{"compound": "rhombohedral Ti₅In₂N₃", "space_group": "R3̄m", "system": "thallium at the indium position, 1 in 8", "method": "r²SCAN", "density of electronic states g(E) within roughly 0.4 eV on either side of the Fermi level [states/eV per atom]": 0.514}
{"compound": "tetragonal Ba₄PbF₁₀", "space_group": "I4/mmm", "method": "r2SCAN shifted to the HSE06 gap", "threshold energy for direct absorption of 1 per micrometer [eV]": 6.90, "theoretical absorption onset energy minus bandgap [eV]": 1.20, "threshold energy for direct absorption of 10 per micrometer [eV]": 6.93, "α_direct at λ = 589 nm [per μm]": 0.00, "ideal PCE at 0.5 μm absorber thickness (direct transitions only) [%]": 0.0}
{"compound": "rhombohedral Ba₇Pd(BO₃)₆", "space_group": "R3̄", "method": "r²SCAN", "modulus of rigidity [GPa]": 30.6, "modulus of elasticity [GPa]": 80.3, "transverse contraction ratio": 0.31, "density [g/cm³]": 5.02, "bulk modulus B [GPa]": 68.5, "A_U": 0.15}
{"compound": "zinc-blende indium phosphide", "space_group": "F4̄3m", "system": "interstitial sodium, in the growth that favours it most", "method": "r2SCAN+rVV10 with HSE06 band edges", "E_form (E_F at midgap) [eV]": 0.49}
{"compound": "rhombohedral CNH₆F", "space_group": "R3m", "system": "+1.5% biaxial strain in the (0001) plane, other dimensions held", "method": "r2SCAN+D3(BJ)", "remark": "without LO-TO splitting", "top zone-centre optical mode [cm-1]": 3135}
{"compound": "In₀.₃₁₂₅Al₀.₆₈₇₅As₀.₃₁₂₅P₀.₆₈₇₅/AlAs heterojunction, strained to GaAs (110)", "method": "HSE06 + spin-orbit coupling", "valence band offset of In₀.₃₁₂₅Al₀.₆₈₇₅As₀.₃₁₂₅P₀.₆₈₇₅ with respect to AlAs [eV]": -0.118, "theoretical E_g(In₀.₃₁₂₅Al₀.₆₈₇₅As₀.₃₁₂₅P₀.₆₈₇₅) [eV]": 2.044, "theoretical E_g(AlAs) [eV]": 1.969}
{"compound": "monoclinic InTaO₄(110)/SiC(110) (F4̄3m) stack", "method": "r2SCAN+rVV10", "work of separation (WoS) [J m⁻²]": 2.44, "closest atomic contact across the interface [Å]": 1.68, "interfacial dipole energy [eV]": -0.792}
{"compound": "(011) monoclinic Ba₂SiP₂ surface", "space_group": "P2₁/c", "system": "terminated by Ba over BaP, from the bulk band edges", "method": "r2SCAN+rVV10", "surface ionization energy [eV]": 2.11}
{"compound": "SrPtS3", "space_group": "Pnma", "method": "r2SCAN shifted to the HSE06 gap", "theoretical absorption onset energy minus bandgap [eV]": 0.66, "threshold energy for direct absorption of 10 per micrometer [eV]": 2.09, "α_direct at λ = 589 nm [per μm]": 11, "ideal PCE at 0.5 μm absorber thickness (direct transitions only) [%]": 14.2}
{"compound": "β-potassium silanide", "space_group": "Pnma", "system": "n-type carriers", "method": "HSE06 + spin-orbit coupling", "maximum PF/τ at 300 K [×10¹⁰ W/(m K² s)]": 13, "maximum PF/τ at 600 K [×10¹⁰ W/(m K² s)]": 35, "maximum PF/τ at 900 K [×10¹⁰ W/(m K² s)]": 55}
{"compound": "cubic TiNbAl₄", "space_group": "F4̄3m", "method": "rev-vdW-DF2", "density of electronic states g(E) within roughly 0.2 eV on either side of the Fermi level [states/eV per atom]": 0.481, "shear modulus (VRH average) [GPa]": 92.99, "modulus of elasticity (Hill average) [GPa]": 223.9, "C11 [GPa]": 261.9, "C12 [GPa]": 58.15, "C44 [GPa]": 87.49}
{"compound": "Ni3As2O8", "space_group": "P-1", "method": "HSE06", "remark": "doubtful: the run may have ended in a false, metastable or unconverged electronic or spin state", "largest atomic spin magnetic moment [μB]": 1.758}